DFT results

| Crystal | Space group | Functional | Result |
|---|---|---|---|
| Lu3Y13O24 | C2 | r²SCAN | C11 246 GPa; C12 114 GPa; C13 94.6 GPa; C22 227 GPa; C23 114 GPa; C33 247 GPa |
| Tl3B3S10 | P-1 | r²SCAN | C24 -10.8 GPa; C25 -1.9 GPa; C26 4.9 GPa; C34 -14.7 GPa; C35 -7.4 GPa; C36 5.3 GPa |
| C10H8Br2CdCl2N2 | P21/c | r2SCAN+rVV10 | C11 27.7 GPa; C12 7.5 GPa; C13 10.5 GPa; C22 36.5 GPa; C23 17.8 GPa; C33 19.0 GPa |
| BiCuP2Se6 | R-3 | r2SCAN+rVV10 | C11 80.9 GPa; C12 32.2 GPa; C13 9.3 GPa; C33 28.4 GPa; C44 8.6 GPa; C14 0.5 GPa |
| MnGeTe4 | P2/m | r2SCAN+rVV10 | C46 -5.9 GPa |
| MnC6H2O4N2·2H2O | P-1 | r2SCAN+rVV10 | C44 17.8 GPa; C55 37.2 GPa; C66 14.3 GPa; C14 10.7 GPa; C15 -35.7 GPa; C16 -17.5 GPa |
| Ca3Al2Sb4 | C2/c | r2SCAN+rVV10 | C44 20.4 GPa; C55 24.2 GPa; C66 26.6 GPa; C15 -4.8 GPa; C25 1.7 GPa; C35 -7.4 GPa |
| DyNiIn | P-62m | r²SCAN | C11 127 GPa; C12 76.4 GPa; C13 86.6 GPa; C33 102 GPa; C44 54.9 GPa |
| Y2AuGe | Amm2 | r²SCAN | C44 37.5 GPa; C55 60.3 GPa; C66 70.2 GPa |
| Pd8Pt2Sn | C2/m | r²SCAN | C44 80.0 GPa; C55 32.0 GPa; C66 73.2 GPa; C15 -17.3 GPa; C25 -7.9 GPa; C35 20.8 GPa |
| AuInSe2 | I-42m | r2SCAN+rVV10 | C11 41.4 GPa; C12 38.2 GPa; C13 11.8 GPa; C33 39.6 GPa; C44 3.3 GPa; C66 41.9 GPa |
| Ti2PdPt | P4/mmm | r²SCAN | C11 240 GPa; C12 165 GPa; C13 145 GPa; C33 301 GPa; C44 95.3 GPa; C66 126 GPa |